First-principles data

the RPA on the bulk modulus (on r2SCAN's orbitals) gives half-Heusler ScPdBi a bulk modulus by the RPA of 99.2 GPa.